DFT results

## příbramite (CuSbSe2), Cr(Cu), defect formation energy minimized over growth conditions
r2SCAN+rVV10 with HSE06 band edges results
E_form (E_F at midgap): 1.61 eV

## La3Au3Bi4 [I-43d, no. 220], Ba(Au), defect formation energy minimized over growth conditions
r2SCAN+rVV10 with HSE06 band edges results
E_form (E_F at midgap): 4.79 eV

## GaSe [P-6m2, no. 187], Cl(Se), 2g site at (0, 0, 0.35), under growth conditions most favorable to the defect
r2SCAN+rVV10 with HSE06 band edges results
E_form (E_F at midgap): 1.21 eV

## Nb3TeI7 [P3m1, no. 156], F(I), defect at 3d (0.83, 0.17, 0.74), referenced to the host's decomposition phases
r2SCAN+rVV10 with HSE06 band edges results
E_form (E_F at midgap): 0.65 eV

## ZnTe [P6_3mc, no. 186], V(Zn), Wyckoff position 2b at (1/3, 2/3, 0.12), growth conditions that minimize the defect formation energy
r2SCAN+rVV10 with HSE06 band edges results
remark: further charges may be stable
E_form (E_F at midgap): 0.17 eV

## ternary skutterudite Co2Ge3Te3, N(Te), 18f (0.05, 0.6, 0.6), growth conditions giving the lowest defect formation energy
r2SCAN with HSE06 band edges results
remark: further charges may be stable
E_form (E_F at midgap): 4.17 eV

## Pb6B10O21 [P-1, no. 2], N(O), 2i site at (0.26, 0.68, 0.89), under the growth conditions most favorable for the defect
r2SCAN with HSE06 band edges results
remark: further charges may be stable
E_form (E_F at midgap): 2.61 eV

## gamma-Ge3N4 [Fd-3m, no. 227], Cr(Ge), 8a site (0.12, 0.12, 0.12), in equilibrium with the host's decomposition products
r2SCAN with HSE06 band edges results
remark: further charges may be stable
E_form (E_F at midgap): 1.68 eV

## CuGa2AsS2 [I-4m2], Mg on Cu's site, in the growth that favours it most
r2SCAN with HSE06 band edges results
E_form (E_F at midgap): 0.18 eV

## AgCuO2 [C2/m, no. 12], V(O), at the chemical potentials of the host's decomposition phases
r2SCAN with HSE06 band edges results
E_form (E_F at midgap): 1.40 eV

## Sr3Mg2Cu2As4 [P-3m1, no. 164], Mg(Cu), defect formation energy minimized over growth conditions
r2SCAN with HSE06 band edges results
E_form (E_F at midgap): 1.09 eV

## Cu2Ga2SeS3 [C2, no. 5], Mg(Ga), defect formation energy minimized over growth conditions
r2SCAN with HSE06 band edges results
E_form (E_F at midgap): 0.10 eV

## Li5TlO4 [P4_2/nmc, no. 137], H(i), defect formation energy minimized over growth conditions
r2SCAN with HSE06 band edges results
remark: further charges may be stable
E_form (E_F at midgap): 0.14 eV

## Ba2GeTe2Se2 [P2_1/m, no. 11], Sb(Ge), defect formation energy minimized over growth conditions
r2SCAN+rVV10 with HSE06 band edges results
E_form (E_F at midgap): 0.79 eV

## LiTbSe2 [R-3m, no. 166], H(i), defect formation energy minimized over growth conditions
r2SCAN with HSE06 band edges results
E_form (E_F at midgap): 1.72 eV

## SnPO3F [P2_1/c, no. 14], Sn(i), defect formation energy minimized over growth conditions
r2SCAN+rVV10 with HSE06 band edges results
E_form (E_F at midgap): 2.64 eV

## Ag2BeSnS4 [I-4, no. 82], Al(Be), defect formation energy minimized over growth conditions
r2SCAN with HSE06 band edges results
remark: further charges may be stable
E_form (E_F at midgap): 0.23 eV

## Sr2ZnSbP [P2_1/m, no. 11], C(Sb), defect formation energy minimized over growth conditions
r2SCAN+rVV10 with HSE06 band edges results
E_form (E_F at midgap): 3.35 eV

## cubic BaF2, V(F), defect formation energy minimized over growth conditions
r2SCAN with HSE06 band edges results
E_form (E_F at midgap): -2.04 eV

## beta-Zn2P2O7 [C2/m], interstitial H, in the growth that favours it most
r2SCAN with HSE06 band edges results
E_form (E_F at midgap): 0.84 eV

## Ba5Bi2O10 [Cc, no. 9], H(i), at the chemical potentials of the host's decomposition phases
r2SCAN with HSE06 band edges results
remark: further charges may be stable
E_form (E_F at midgap): -0.36 eV

## M-YTaO4, Ti(Ta), defect formation energy minimized over growth conditions
r2SCAN with HSE06 band edges results
remark: further charges may be stable
E_form (E_F at midgap): -0.24 eV

## Ta2O5 [Cm, no. 8], V(O), 2a site (0.32, 0, 0.16), most favorable growth conditions for the defect
r2SCAN with HSE06 band edges results
remark: further charges may be stable
E_form (E_F at midgap): -0.51 eV

## CuGaOS [P21/c], Cu vacancy, in the growth that favours it most
r2SCAN with HSE06 band edges results
E_form (E_F at midgap): 0.17 eV